Calculated properties

Task: estimate the DFT-HSE06 result for HfN (P63/mmc).
Answer: density of states within about 0.2 eV of the Fermi level 0.203 states/eV per atom